Computed values

r²SCAN gives Pb3ZrTi2O9 (space group Pmm2) a B0 of 91 GPa.

r²SCAN predicts that CaC₄O₄ (space group I4₁/amd) has a B0 of 68 GPa.